IrCdNa2F8 (space group Cmmm) by r2SCAN → field gradient Vzz (Na) -0.55 ×10²¹ V/m², field gradient's asymmetry (Na) 0.76, quadrupole coupling size (Na) 1.37 MHz, highest NQR line (Na) 0.749 MHz, field gradient Vzz (Cd) -22.5 ×10²¹ V/m², field gradient's asymmetry (Cd) 0.64
InY7S5 (space group Cmcm) by r2SCAN → field gradient Vzz (In) 7.72 ×10²¹ V/m², field gradient's asymmetry (In) 0.15, quadrupole coupling size (In) 144 MHz, highest NQR line (In) 24.0 MHz
ZrMnZnS4 (space group Imma) by r2SCAN → field gradient Vzz (Zn) -2.73 ×10²¹ V/m², field gradient's asymmetry (Zn) 0.79, quadrupole coupling size (Zn) 8.05 MHz, highest NQR line (Zn) 2.20 MHz, field gradient Vzz (Mn) 2.33 ×10²¹ V/m², field gradient's asymmetry (Mn) 0.24
Na2YMoO8P (space group Ibca) by r2SCAN → field gradient Vzz (Mo) -5.08 ×10²¹ V/m², field gradient's asymmetry (Mo) 0.62, quadrupole coupling size (Mo) 2.70 MHz, highest NQR line (Mo) 0.761 MHz, field gradient Vzz (P) 1.37 ×10²¹ V/m², field gradient's asymmetry (P) 0.16
ZrFe4Sn (space group F-43m) by r2SCAN → field gradient Vzz (Zr) 0.00 ×10²¹ V/m², field gradient Vzz (Fe) -9.16 ×10²¹ V/m², field gradient's asymmetry (Fe) 0.00, field gradient Vzz (Sn) 0.00 ×10²¹ V/m²
Zn3Pt2Zr (space group P6/mmm) by r2SCAN → field gradient Vzz (Zr) 17.0 ×10²¹ V/m², field gradient's asymmetry (Zr) 0.00, quadrupole coupling size (Zr) 72.3 MHz, highest NQR line (Zr) 21.7 MHz, field gradient Vzz (Zn) 7.38 ×10²¹ V/m², field gradient's asymmetry (Zn) 0.74
YZn3Sb3 (space group P63/mmc) by r2SCAN+rVV10 → field gradient Vzz (Y) 1.71 ×10²¹ V/m², field gradient's asymmetry (Y) 0.00
CoCu2YSr2O7 (space group Fmmm) by r2SCAN+U → field gradient Vzz (Cu) -9.61 ×10²¹ V/m², field gradient's asymmetry (Cu) 0.04, quadrupole coupling size (Cu) 51.1 MHz, highest NQR line (Cu) 25.6 MHz, field gradient Vzz (Co) 6.34 ×10²¹ V/m², field gradient's asymmetry (Co) 0.57
Au2PtIn (space group I-4m2) by r2SCAN → field gradient Vzz (In) -3.50 ×10²¹ V/m², field gradient's asymmetry (In) 0.13, quadrupole coupling size (In) 65.3 MHz, highest NQR line (In) 10.9 MHz
Pt3PdAg2S8 (space group P2/m) by r2SCAN → field gradient Vzz (Ag) -7.68 ×10²¹ V/m², field gradient's asymmetry (Ag) 0.42
AgPt4Ba2Sb3 (space group P-4m2) by r2SCAN → field gradient Vzz (Ba) 0.97 ×10²¹ V/m², field gradient's asymmetry (Ba) 0.77, quadrupole coupling size (Ba) 5.55 MHz, highest NQR line (Ba) 3.03 MHz, field gradient Vzz (Ag) 5.68 ×10²¹ V/m², field gradient's asymmetry (Ag) 0.00
Sn3Hf2Sc4C3 (space group C2/c) by r2SCAN → field gradient Vzz (Hf) 9.36 ×10²¹ V/m², field gradient's asymmetry (Hf) 0.07, quadrupole coupling size (Hf) 763 MHz, highest NQR line (Hf) 163 MHz
TiZr4Hf2 (space group C2/m) by r2SCAN → field gradient Vzz (Hf) 4.46 ×10²¹ V/m², field gradient's asymmetry (Hf) 0.54, quadrupole coupling size (Hf) 363 MHz, highest NQR line (Hf) 75.4 MHz, field gradient Vzz (Ti) -0.93 ×10²¹ V/m², field gradient's asymmetry (Ti) 0.34
Pt6Pd2La2P (space group Amm2) by r2SCAN → field gradient Vzz (La) 6.55 ×10²¹ V/m², field gradient's asymmetry (La) 0.04, quadrupole coupling size (La) 32.6 MHz, highest NQR line (La) 6.99 MHz, field gradient Vzz (P) 2.19 ×10²¹ V/m², field gradient's asymmetry (P) 0.10
C14H12CdN8S2 (space group C2/c) by r2SCAN+rVV10 → field gradient Vzz (Cd) 8.37 ×10²¹ V/m², field gradient's asymmetry (Cd) 0.28, field gradient Vzz (S) 21.2 ×10²¹ V/m², field gradient's asymmetry (S) 0.22, quadrupole coupling size (S) 35.5 MHz, highest NQR line (S) 17.9 MHz
K2Cs2OBr2 (space group I4/mmm) by r2SCAN+rVV10 → field gradient Vzz (Cs) -12.0 ×10²¹ V/m², field gradient's asymmetry (Cs) 0.00, quadrupole coupling size (Cs) 0.996 MHz, highest NQR line (Cs) 0.213 MHz, field gradient Vzz (K) -8.19 ×10²¹ V/m², field gradient's asymmetry (K) 0.20
C6H24Cl6N3Sb (space group P-1) by r2SCAN+rVV10 → field gradient Vzz (Sb) -17.0 ×10²¹ V/m², field gradient's asymmetry (Sb) 0.24, quadrupole coupling size (Sb) 223 MHz, highest NQR line (Sb) 66.1 MHz
YLa2B10O19 (space group C2) by r2SCAN → field gradient Vzz (La) -7.31 ×10²¹ V/m², field gradient's asymmetry (La) 0.57, quadrupole coupling size (La) 36.4 MHz, highest NQR line (La) 7.54 MHz, field gradient Vzz (Y) -6.15 ×10²¹ V/m², field gradient's asymmetry (Y) 0.51
TlCr3V2S8 (space group Cm) by r2SCAN → field gradient Vzz (Tl) -4.44 ×10²¹ V/m², field gradient's asymmetry (Tl) 0.04
CaB8O15H4 (space group P21) by r2SCAN → field gradient Vzz (Ca) -1.81 ×10²¹ V/m², field gradient's asymmetry (Ca) 0.81, quadrupole coupling size (Ca) 1.79 MHz, highest NQR line (Ca) 0.357 MHz
Rh2Zr4N (space group Fd-3m) by r2SCAN → field gradient Vzz (Rh) 3.26 ×10²¹ V/m², field gradient's asymmetry (Rh) 0.00, field gradient Vzz (N) 0.51 ×10²¹ V/m², field gradient's asymmetry (N) 0.00, quadrupole coupling size (N) 0.251 MHz, highest NQR line (N) 0.188 MHz
Gd3BS6 (space group Cmc21) by r2SCAN → field gradient Vzz (B) -0.13 ×10²¹ V/m², field gradient's asymmetry (B) 0.65, quadrupole coupling size (B) 0.127 MHz, highest NQR line (B) 0.068 MHz
Ag2ICl (space group I-42d) by r2SCAN+rVV10 → field gradient Vzz (Ag) -1.98 ×10²¹ V/m², field gradient's asymmetry (Ag) 0.10, field gradient Vzz (I) -0.64 ×10²¹ V/m², field gradient's asymmetry (I) 0.00, quadrupole coupling size (I) 10.6 MHz, highest NQR line (I) 3.18 MHz
CrCuFr2Se4 (space group Fddd) by r2SCAN+rVV10 → field gradient Vzz (Cr) -0.61 ×10²¹ V/m², field gradient's asymmetry (Cr) 0.46, quadrupole coupling size (Cr) 2.21 MHz, highest NQR line (Cr) 1.14 MHz, field gradient Vzz (Se) -10.6 ×10²¹ V/m², field gradient's asymmetry (Se) 0.31